Calculated properties

crystal	symmetry	case	method	result
C6Al2Cl10N2S4	P-1	-1% strain applied along the [001] axis	HSE06+D3	maximum first-shell S–neighbour separation r_max 1.703 Å
Cd3ZnTe3S	Pmm2	+2% uniaxial strain along [001]	HSE06 hybrid DFT	maximum first-shell S–neighbour separation r_max 2.578 Å; average transverse strain -0.759 %